Computed values

formula & symmetry & functional & result \\
\hline
AgHg2InS4 & Cm, no. 8 & DFT-r2SCAN & unit-cell volume (16 atoms) 405.8 Å³; volume per atom 25.36 Å³ \\
TlCrCl3 & Pnma, no. 62 & r2SCAN+U+rVV10 & unit-cell volume (Z = 4) 486.0 Å³; volume per atom 24.30 Å³ \\
MgAu5As & P4/mmm, no. 123 & vdW-DF-C09 & unit-cell volume (Z = 1) 129.7 Å³ \\
Al5P3As2 & R3m & DFT-PBE & unit-cell volume (hexagonal axes) 656.7 Å³; number of atoms in the cell 30; volume per atom 21.89 Å³ \\
Zn2P2Se6 & P-31c & r2SCAN+rVV10 & unit-cell volume 455.4 Å³; number of atoms in the cell 20 \\
Ca2LaAlN & P4/mmm, no. 123 & MS0 & unit-cell volume (Z = 1) 124.7 Å³ \\
Y2Ag2Se3S & Cm, no. 8 & PET-OMAD-S (machine-learned potential) & unit-cell volume 386.8 Å³; number of atoms in the cell 16; volume per atom 24.18 Å³ \\
CuGaVO5 & Pnma, no. 62 & r2SCAN+U & unit-cell volume 380.2 Å³; number of atoms in the cell 32 \\
Ca2PtZn7 & P-4m2, no. 115 & DFT-r2SCAN & unit-cell volume 183.0 Å³; number of atoms in the cell 10 \\
Y2SiS & I4_1/amd, no. 141 & HISS & unit-cell volume (16 atoms) 371.2 Å³ \\
cubic Laves phase YAl2 & - & PBEsol+SOC & unit-cell volume (Z = 8) 475.8 Å³ \\
Na2SrSnBr6 & R3 & DFT-HSE06 & unit-cell volume (hexagonal axes, 30 atoms) 1016 Å³ \\
RbLi3Br4 & Pmn2_1, no. 31 & DFT-r2SCAN & unit-cell volume 478.1 Å³; number of formula units Z 2 \\
ScV2Ge & P4/mmm, no. 123 & DFT-r2SCAN & unit-cell volume (32 atoms) 545.6 Å³; volume per atom 17.05 Å³ \\
RbKPb2S3 & Cm, no. 8 & PET-MAD-S 1.6+D3(BJ) (machine-learned potential) & unit-cell volume 439.1 Å³; number of atoms in the cell 14 \\
Zr4RuRh & I422, no. 97 & DFT-r2SCAN & unit-cell volume 241.9 Å³; number of formula units Z 2 \\